compound & symmetry & system & method & remark & result \\
\hline
InS$_3$Sc & Cmc2$_1$, no. 36 & $\mathrm{N_{S}}$, 4a (0, 0.39, 0.68) & r2SCAN+rVV10 with HSE06 band edges & further charges may be stable & transition level above valence band (0/-1) 0.31 eV; transition level below conduction band (0/-1) 2.37 eV \\
Bi$_3$GaS$_6$ & Cmc2$_1$, no. 36 & $\mathrm{Va_{S}}$, at (0.16, 0.03, 0.29) on the 8b Wyckoff position & DD-RSH-CAM & further charges may be stable & transition level above valence band (+2/0) 1.61 eV; transition level below conduction band (+2/0) 0.51 eV \\
α-B$_3$NdO$_6$ & - & $\mathrm{Nd_{i}}$ & r2SCAN with HSE06 band edges & 4f levels left out & transition level above valence band (+3/+2) 4.16 eV; transition level below conduction band (+3/+2) 3.23 eV; transition level above valence band (0/-1) 6.17 eV; transition level above valence band (-1/-2) 6.26 eV \\
AlGaN$_2$ & P3m1, no. 156 & $\mathrm{N_{Al}}$ & r2SCAN with HSE06 band edges & - & transition level above valence band (-1/-2) 3.17 eV; transition level below conduction band (-1/-2) 1.05 eV \\
Cu$_2$S$_3$SiTeZn & Cm, no. 8 & $\mathrm{Ni_{Zn}}$ & r2SCAN with HSE06 band edges & further charges may be stable & transition level above valence band (0/-1) 0.98 eV; transition level below conduction band (0/-1) 0.87 eV \\
SnGeS3 & P21/c & S on Sn's site & hybrid DFT (HSE06) & further charges may be stable & transition level above valence band (+2/0) 0.20 eV; transition level below conduction band (+2/0) 1.97 eV \\
hexagonal Rb$_3$Sb & - & $\mathrm{Se_{Sb}}$ & r2SCAN+rVV10 with HSE06 band edges & - & transition level above valence band (+1/0) 0.63 eV; transition level below conduction band (+1/0) 0.02 eV \\
bixbyite O$_3$Y$_2$ & - & $\mathrm{Hf_{Y}}$ & PBE0 & - & transition level above valence band (+1/0) 5.57 eV; transition level above valence band (0/-1) 5.85 eV \\
GeN$_4$SiZn$_2$ & P2$_1$, no. 4 & $\mathrm{C_{N}}$, 2a (0.44, 0.87, 0.39) & hybrid DFT (HSE06) & - & transition level above valence band (0/-1) 1.64 eV; transition level below conduction band (0/-1) 2.52 eV \\
BaRh2Ge4S6 & Pbca & S vacancy, site 8c at 0.0 0.55 0.0 & r2SCAN with HSE06 band edges & - & transition level above valence band (+2/+1) 0.60 eV; transition level below conduction band (+2/+1) 1.46 eV; transition level above valence band (+1/0) 0.70 eV; transition level below conduction band (+1/0) 1.36 eV; transition level above valence band (0/-2) 1.54 eV; transition level below conduction band (0/-2) 0.52 eV \\
O$_8$Pb$_2$Ti$_3$ & C2/m, no. 12 & $\mathrm{Pb_{Ti}}$, Wyckoff position 4h (0, 0.26, 0.5) & r2SCAN+rVV10 with HSE06 band edges & further charges may be stable & transition level above valence band (0/-2) 1.16 eV; transition level below conduction band (0/-2) 1.66 eV \\
AsP$_3$Sn$_2$Zn$_2$ & C2, no. 5 & $\mathrm{Ni_{Sn}}$ & r2SCAN with HSE06 band edges & further charges may be stable & transition level above valence band (-1/-2) 0.98 eV; transition level below conduction band (-1/-2) 0.42 eV \\